- Cs2Li4Te2Se [I4/mmm]: DFT-r2SCAN density 3.96 g cm⁻³, decomposition energy (negative if stable) 55 meV/atom, cohesive energy E_c 2.90 eV atom⁻¹
- Bi4MgNb2O12 [Fmm2]: DFT-r2SCAN density 7.72 g cm⁻³, decomposition energy (negative if stable) 19 meV/atom, cohesive energy E_c 5.13 eV atom⁻¹
- MnTi2O4 spinel: DFT-PBE density 4.52 g cm⁻³, decomposition energy (negative if stable) 162 meV/atom, cohesive energy E_c 6.31 eV atom⁻¹; vs experiment: density = 4.37 g/cm³ (spinel, pycnometry)
- KCuFe2O4 [P-3m1]: r2SCAN+U density 4.82 g cm⁻³, decomposition energy (negative if stable) 70 meV/atom
- Zr3Ru3SiP2 [P-62m]: DFT-r2SCAN density 7.99 g cm⁻³, decomposition energy (negative if stable) -41 meV/atom, cohesive energy E_c 6.45 eV atom⁻¹, density of states at the Fermi level 0.47 per eV per atom
- CoAuO2 [R-3m], no spin: r2SCAN+U density 10.88 g cm⁻³
- NaPt4Si3 [P4/mmm]: DFT-r2SCAN density 11.44 g cm⁻³, decomposition energy (negative if stable) 14 meV/atom, cohesive energy E_c 5.45 eV atom⁻¹, density of states at the Fermi level 0.30 per eV per atom
- AsO2Cl3 [Cc]: DFT-r2SCAN density 2.30 g cm⁻³, decomposition energy (negative if stable) 141 meV/atom, cohesive energy E_c 2.66 eV atom⁻¹
- beta-cesium tin iodide: DFT-r2SCAN density 4.42 g cm⁻³, decomposition energy (negative if stable) 9 meV/atom, cohesive energy E_c 2.60 eV atom⁻¹
- CaPd2Ge2 [P4/nmm]: DFT-r2SCAN density 7.04 g cm⁻³, cohesive energy E_c 4.31 eV atom⁻¹, density of states at the Fermi level 0.45 per eV per atom
- silver tetraiodomercurate (Ag2HgI4) [P-42m]: r2SCAN+rVV10 density 5.98 g cm⁻³, decomposition energy (negative if stable) 9 meV/atom, cohesive energy E_c 2.13 eV atom⁻¹; vs experiment: Ag2HgI4 (α (tetragonal)): density = 6.02 g/cm³
- AgHg2AlS4 [I-4]: r2SCAN+rVV10 density 5.95 g cm⁻³, cohesive energy E_c 3.13 eV atom⁻¹
- α-NiS [P63/mmc]: DFT-r2SCAN density 5.37 g cm⁻³, decomposition energy (negative if stable) -24 meV/atom, cohesive energy E_c 4.29 eV atom⁻¹; vs experiment: density = 5.5 g/cm³ (NiAs type); NiS (millerite, R3m): cohesive energy = 4.12 eV per atom
- Y5Si3 [P63/mcm]: DFT-r2SCAN density 4.43 g cm⁻³, decomposition energy (negative if stable) -54 meV/atom, cohesive energy E_c 5.11 eV atom⁻¹, density of states at the Fermi level 0.51 per eV per atom; vs experiment: density = 4.5 g/cm³ (D8_8)
- Pb2VO2(SeO3)2Cl [P21]: DFT-r2SCAN density 5.88 g cm⁻³, decomposition energy (negative if stable) -3 meV/atom, cohesive energy E_c 4.28 eV atom⁻¹; vs experiment: Pb2VO2(SeO3)2Cl (monoclinic): density = 5.926 g/cm³ (calculated from X-ray cell)
- NaW2O6 [Fm-3m]: DFT-r2SCAN density 7.18 g cm⁻³, decomposition energy (negative if stable) 2 meV/atom, cohesive energy E_c 6.12 eV atom⁻¹, density of states at the Fermi level 0.15 per eV per atom